Computed values

compound  symmetry  case  theory  remark  result  experiment
Pr10C4Br15  P-1  -  r2SCAN+rVV10  -  first-neighbor distance r(C–C) 1.39 Å; minimum praseodymium–carbon bond distance d_min 2.32 Å; minimum praseodymium–bromine bond distance d_min 2.92 Å  -
CH₃LiO₃  Pna2₁  -  r2SCAN+rVV10 shifted to the HSE06 gap  -  n∞ 1.49; ion-clamped dielectric constant 2.22; index of refraction n for 589 nm light 1.50; long-wavelength refractive-index anisotropy 0.175; birefringence value (Δn) at λ = 589 nm 0.183; Vd 64  -
BaZnMgTe3  Cmcm  -  DFT (r2SCAN)  -  ρ 5.396 g/cm3; ⟨dNN⟩ 2.906 Å; cell length a 4.500 Å; unit cell dimension b 15.21 Å; lattice parameter c 10.96 Å; average Zn-site bond length (6 nearest neighbors) 3.020 Å  -
CaCe₂Te₄  I4̄2d  -  r2SCAN+rVV10  -  Ce spin moment magnitude (with SOC) 1.03 μB  -
CaFeSi₂O₆ hedenbergite  -  -  r2SCAN+D3, Reuss's bound, as under hydrostatic pressure  -  K0 119 GPa  bulk modulus 120 GPa (hedenbergite)
Ag₂GeO₃  Cmc2₁  -  r2SCAN shifted to the HSE06 gap  -  theoretical optical absorption onset relative to Eg 0.52 eV; direct absorption onset at α = 10 μm⁻¹ 3.09 eV; coefficient of direct absorption for 589 nm light 5.6 per μm; ideal solar cell efficiency for a 0.5 μm thick absorber with direct absorption only 18.9 %  -
HgCdS₂ (010)  Pna2₁  top layer HgCdS₂, then HgCdS₂, from the bulk band edges  r2SCAN+rVV10  -  surface electron affinity 5.18 eV  -
TmMg₇Pd₈Sn₈  F4̄3m  -  r2SCAN, from the optical spectrum  -  free-carrier plasma energy 5.04 eV  -
SnSe2O6  P21/c  -  MACE-MPA-0 (machine-learned potential)  -  heat of formation -1.22 eV atom⁻¹  -
MnRu6Ga5  Cmmm  -  DFT (r2SCAN)  -  K0 224 GPa  -
Al₂TiO₅  Pnma  -  DFT (r2SCAN)  -  shear modulus 104 GPa; E-modulus 267 GPa  Al2TiO5 (Cmcm): Young's modulus 13 GPa
MgCdZnSe2S  C2  -  r2SCAN+D4  -  orientationally averaged electronic relative permittivity εr,∞ 5.339; n_avg (long-wavelength limit, mean over directions) 2.311  -
Zr₃W  Immm  -  DFT-PBEsol  -  average volume per atom 20.3 Å3/atom  -
RhNi₂Co₃  P4/mmm  -  hybrid DFT (HSE06)  doubtful: it relaxed to a cell whose proportions differ from the given one's by over 8%  density of electronic states g(E) within roughly 0.2 eV on either side of the Fermi level 0.372 states/eV per atom; spin polarisation near the Fermi level -40.39 %; maximum local spin moment 2.185 μB  -
CdZnTe2  Cm  electrons  r2SCAN+SOC  -  Seebeck coefficient S at T = 600 K and doping concentration 1e+18 cm⁻³ -296 μV K⁻¹; Seebeck coefficient S at T = 600 K and doping concentration 1e+19 cm⁻³ -126 μV K⁻¹  -
SrZnGe  P63/mmc  -  DFT (r2SCAN)  -  K0 52 GPa  -